BeTe (No. 216), antimony atom occupying a tellurium lattice site, in the growth that favours it most
functional: r²SCAN with HSE06 band edges
remark: further charges may be stable
formation energy for E$_F$ in the middle of the band gap: 0.43 eV

VFe$_3$Co (No. 11)
functional: r²SCAN
3d-projected local density of states at the Fermi level per eV per vanadium atom: 0.66
3d-projected local density of states at the Fermi level per eV per iron atom: 0.34
3d-projected local density of states at the Fermi level per eV per cobalt atom: 0.24

KInS$_2$ (No. 119)
functional: GGA-PBEsol
m$_e$*: 0.23 mₑ

LiIn3AlP3TeS (Imm2), temperature: 300
functional: Boltzmann equation in PET-MAD, on a structure that the potential relaxed and DFT didn't
relative coherence contribution to the lattice thermal conductivity at room temperature (BTE, machine-learned potential): 0.63 %
proportion of heat-carrying phonon scattering due to 4-phonon interactions at room temperature (Peierls-Boltzmann equation, machine-learning force field): 14.9 %
phonon mean free path at which the normalized cumulative κ$_L$ reaches 0.5 (BTE with an MLFF, T = 300 K): 91.6 nm
a-axis lattice thermal conductivity at room temperature (BTE, machine-learned potential): 19.17 W m-1 K-1
phononic thermal conductivity κ$_{ph}$ parallel to the crystallographic b axis at room temperature from the BTE with a machine learning potential (MLP): 16.04 W m-1 K-1
lattice thermal conductivity κ$_L$ in the c direction at room temperature from the phonon BTE with a machine learning interatomic potential: 3.71 W m-1 K-1